Simulation summary

r²SCAN gives NaNpF<sub>6</sub> (#225) a site moments (Np) of 1.77 μB.
r²SCAN predicts that FeCo<sub>6</sub>Zn (#187) has a site moments (Fe) of 2.92 μB and a site moments (Zn) of -0.06 μB.
r²SCAN gives V<sub>6</sub>Mn<sub>5</sub>Co (#71) a site moments (Co) of 0.91 μB.
r²SCAN+rVV10 predicts that C<sub>13</sub>H<sub>14</sub>CoN<sub>2</sub>O<sub>8</sub>S<sub>2</sub> (#2) has a site moments (Co) of 2.60 μB.
r²SCAN gives RhPd<sub>12</sub>Cu<sub>3</sub> (#123) a site moments (Rh) of 1.23 μB.
r²SCAN gives Hf8Ti2FeSb5 (I422) a site moments (Ti) of -0.04 μB and a site moments (Fe) of 2.51 μB.
r²SCAN gives CaYCo<sub>4</sub>P<sub>4</sub> (#123) a site moments (Co) of 0.80 μB.
r²SCAN+U predicts that Na<sub>3</sub>Ce<sub>3</sub>CrO<sub>8</sub> (#166) has a site moments (Ce) of 0.64 μB and a site moments (Cr) of 2.53 μB.
r²SCAN gives YSc<sub>3</sub>Ga<sub>2</sub> (#71) a site moments (Y) of 0.16 μB.
r²SCAN+rVV10 predicts that IrV<sub>5</sub>Te<sub>12</sub> (#8) has a site moments (Ir) of -0.08 μB.
r²SCAN gives Co<sub>5</sub>Pt<sub>4</sub> (#139) a site moments (Pt) of 0.36 μB.
r²SCAN gives ScZr3Zn8 (P3m1) a site moments (Sc) of 0.54 μB.
r²SCAN predicts that Ti<sub>3</sub>Fe<sub>3</sub>N (#227) has a site moments (Ti) of -0.44 μB and a site moments (N) of 0.04 μB.
r²SCAN predicts that Co<sub>5</sub>Ni<sub>4</sub>Rh (#1) has a site moments (Rh) of 0.81 μB.
r²SCAN+U+rVV10 predicts that TlCr2Br6 (P-31m) has a site moments (Cr) of 3.29 μB and a site moments (Br) of -0.05 μB.
r²SCAN+U gives Sr<sub>3</sub>Ta<sub>2</sub>MoO<sub>9</sub> (#164) a site moments (Ta) of -0.12 μB and a site moments (Mo) of 1.50 μB.